Computed values

At the DFT-PBEsol level, IrGe2 (Pnnm, orthorhombic) shows a volume of the conventional unit cell of 101.6 Å³ and a number of atoms in the cell of 6.

According to r2SCAN+rVV10, BaAgBiCl6 (P-31c) has a volume of the unit cell of 531.2 Å³ and a number of formula units Z of 2.

At the DFT-HSE06 level, AlSiO3 (P-31m, trigonal) shows a volume of the conventional unit cell (Z = 2) of 107.3 Å³ and a volume per atom of 10.73 Å³.

At the DFT-r2SCAN level, FeIr3 (Pm-3m, cubic) shows a cell volume V of 55.12 Å³ and a number of atoms in the cell of 4.

According to DFT-r2SCAN, CdAsP (I212121, orthorhombic) has a volume of the conventional unit cell of 286.4 Å³ and a number of formula units Z of 4.

According to DFT (LDA), Cd2SeTe (P3m1, trigonal) has a unit cell volume of 244.0 Å³ and a number of formula units Z of 2.

According to PET-OMat-S (machine-learned potential), MoRuSi (P-62m, hexagonal) has a unit cell volume (Z = 3) of 127.3 Å³.

At the DFT-PBEsol level, Rb2Zn3Cd5P2As4 (Fmm2, orthorhombic) shows a unit-cell volume of 1524 Å³, a number of formula units Z of 4 and a volume per atom of 23.82 Å³.